DFT results

We ran r2SCAN on cesium rubidium iron oxide (Cs$_{3}$RbFe$_{2}$O$_{5}$) (C2/c) and found that its total spin moment is 0.00 μB/formula unit.
When potassium copper tantalum selenide (KCu$_{2}$TaSe$_{4}$) (Ama2) is calculated with r2SCAN+rVV10, the total spin moment is 0.00 μB/formula unit.
We ran HSE06 on the Li-Sr-Sn compound Li$_{2}$SrSn (P6$_{3}$mc) and found that its total spin moment is 0.00 μB/formula unit.
We ran r2SCAN on Mg4CdO5 (C2/m) and found that its total spin moment is 0.00 μB/formula unit.
When the Rh-Cu-Ni compound Rh$_{3}$Cu$_{3}$Ni$_{2}$ (R-3m) is calculated with PBE (remark: another spin order may be lower), the total spin moment is 2.24 μB/formula unit.
We ran r2SCAN on cobalt osmium silicide (Co$_{3}$Os$_{2}$Si) (P6$_{3}$/mmc) and found that its total spin moment is 0.00 μB/formula unit.
We ran r2SCAN+rVV10 on PtVS$_{2}$Se$_{2}$ (P-3m1) (remark: another spin order may be lower) and found that its total spin moment is 1.24 μB/formula unit.
When thallium mercury sulfide (Tl$_{2}$Hg$_{3}$S$_{4}$) (C2/c) is calculated with r2SCAN, the total spin moment is 0.00 μB/formula unit.